DFT results

crystal	symmetry	theory	unit-cell volume (34 atoms) [Å³]	volume per atom [Å³]
La2Ag2Ti3O10	I4/mmm	DFT (LDA)	401.1	11.80